Computed values

## GaScIn₂O₆ in R3
MACE-MPA-0 (machine-learned potential) results
volume of the unit cell (hexagonal axes, Z = 3): 362.4 Å³

## Ta₃HfC₄ in P4/mmm
PET-OMAD-S (machine-learned potential) results
volume of the unit cell: 89.70 Å³
number of atoms in the cell: 8

## Li₄BN₂(N₃) in C2/m
HSE06 results
volume of the unit cell: 214.6 Å³
number of formula units Z: 2

## Mg₂In₃Ga₄ in C2/c
r2SCAN results
volume of the unit cell: 771.1 Å³
number of formula units Z: 4
volume per atom: 21.42 Å³